PET-MAD-S 1.6 (machine-learned potential) run on La4Ni3Pb4 (#146), substitutional strontium impurity at the lanthanum site (Sr_La) (7-fold site), sublattice concentration 1/12 finished: substitutional energy = 0.2 eV
r2SCAN run on ordered Hf1.5Zr0.5BiAs (#156), substitutional phosphorus impurity at the arsenic site (P_As) (next to 6 Hf), sublattice concentration 1/8 finished: substitutional energy = -0.8 eV
r2SCAN run on strontium hafnate (#63), substitutional ruthenium impurity at the strontium site (Ru_Sr) (4-fold site), sublattice concentration 1/8 finished: substitutional energy = 7.9 eV
PBEsol run on Hf8Si (#139), substitutional zirconium impurity at the hafnium site (Zr_Hf) (next to 10 Hf and 2 Si), sublattice concentration 1/24 finished: substitutional energy = -0.1 eV
MS1 run on Sn2GeS2Se4 (#156), substitutional gallium impurity at the tin site (Ga_Sn) (next to 3 S and 3 Se), sublattice concentration 1/8 (remark: doubtful: it includes the strain energy of another functional's geometry) finished: substitutional energy = 0.6 eV
mBEEF run on silver antimony sulfide (#62), substitutional phosphorus impurity at the antimony site (P_Sb), sublattice concentration 1/8 (remark: doubtful: it includes the strain energy of another functional's geometry) finished: substitutional energy = 0.4 eV
GAM run on InSn3 (#139), substitutional lead impurity at the indium site (Pb_In), sublattice concentration 1/8 (remark: doubtful) finished: substitutional energy = 0.1 eV
r2SCAN run on α-sodium monouranate, substitutional magnesium impurity at the sodium site (Mg_Na), sublattice concentration 1/8 finished: substitutional energy = -0.8 eV
MACE-MPA-0 (machine-learned potential) run on Nb2WReSe8 (#25), substitutional indium impurity at the rhenium site (In_Re), sublattice concentration 1/4 (remark: doubtful: it includes the strain energy of another functional's geometry) finished: substitutional energy = 0.3 eV
r2SCAN run on γ-magnesium orthogermanate, substitutional carbon impurity at the oxygen site (C_O), sublattice concentration 1/32 finished: substitutional energy = 7.9 eV
MACE-MPA-0 (machine-learned potential) run on Al2PSb (Pmc21), Pb substituting for Al (site 2 of 2), 1 in 16 finished: substitutional energy = 1.3 eV
optPBE-vdW run on MnWN2 (#194), substitutional tin impurity at the tungsten site (Sn_W), sublattice concentration 1/8 (remark: doubtful: it includes the strain energy of another functional's geometry) finished: substitutional energy = 4.9 eV
MACE-MPA-0 (machine-learned potential) run on ordered HfSe1.4Te0.6 (#156), substitutional niobium impurity at the hafnium site (Nb_Hf) (site 5 of 5), sublattice concentration 1/15 (remark: doubtful: it includes the strain energy of another functional's geometry) finished: substitutional energy = 1.6 eV
r2SCAN run on Sr2Ti2AsSbOF2 (#107), substitutional chlorine impurity at the oxygen site (Cl_O), sublattice concentration 1/4 finished: substitutional energy = 4.3 eV
r2SCAN run on Mg7In (Fm-3m), Sn substituting for In, 1 in 8 (remark: doubtful) finished: substitutional energy = 0.0 eV
PBEsol run on orthorhombic barium metasilicate, substitutional chromium impurity at the silicon site (Cr_Si), sublattice concentration 1/8 finished: substitutional energy = 3.5 eV
PBEsol run on ordered Ta0.5Nb0.5MoC (#156), substitutional zirconium impurity at the tantalum site (Zr_Ta), sublattice concentration 1/4 finished: substitutional energy = 0.0 eV
r2SCAN+SOC run on In2NP (#156), substitutional tellurium impurity at the phosphorus site (Te_P) (site 1 of 2), sublattice concentration 1/8 (remark: doubtful: it includes the strain energy of another functional's geometry) finished: substitutional energy = 0.5 eV
PBEsol run on LaPdPb (P31m), In substituting for Pb, 1 in 9 finished: substitutional energy = -0.2 eV
SevenNet-l3i5 (machine-learned potential) run on Li2Ba2ZrS5 (#12), substitutional nickel impurity at the lithium site (Ni_Li), sublattice concentration 1/6 finished: substitutional energy = 1.7 eV
r2SCAN run on Ba3SrNb2O9 (#164), substitutional hydrogen impurity at the oxygen site (H_O) (6-fold site), sublattice concentration 1/18 finished: substitutional energy = 5.1 eV
r2SCAN run on La2PdSi3 (#69), substitutional yttrium impurity at the lanthanum site (Y_La) (next to 4 Pd and 8 Si), sublattice concentration 1/8 finished: substitutional energy = 0.1 eV
PET-OMat-S (machine-learned potential) run on NaCl-type plutonium monosulfide, substitutional nitrogen impurity at the sulfur site (N_S), sublattice concentration 1/16 finished: substitutional energy = 1.6 eV
r2SCAN run on ScTiNi4Al2 (#123), substitutional cadmium impurity at the aluminum site (Cd_Al) (14-fold site), sublattice concentration 1/8 finished: substitutional energy = 1.2 eV